DFT results

r2SCAN+rVV10 gives Ac3Si2S8I in C2/c an energy above the convex hull of 0.0 meV atom⁻¹, an E_coh of 5.23 eV/atom, a ρ of 5.03 g/cm3 and a spin-orbit-corrected formation energy per atom of -1.849 eV/atom. PBEsol predicts that GaMnNiPt in F-43m (at 12 GPa) has a length of lattice vector a of 5.843 Å, a ρ of 12.60 g/cm3, a mean nearest-neighbour distance of 2.530 Å, a shortest Ni–neighbor distance in the first coordination shell of 2.530 Å, a largest Ni–ligand distance in the first coordination shell of 2.530 Å and a volume change of -5.378 %. r2SCAN with HSE06 band edges predicts that O replacing P in AlIn3P4 in P-43m has an unpaired electron count at charge +1 of 0.00, an unpaired electron count at charge 0 of 1 and an unpaired electron count at charge -1 of 0.00. r2SCAN predicts that AgCu2F4 in C2/c has an elastic stiffness C44 of 13.4 GPa, an elastic stiffness C55 of 10.2 GPa, an elastic stiffness C15 of 14.2 GPa, an elastic stiffness C25 of 13.9 GPa and an elastic stiffness C35 of 3.3 GPa.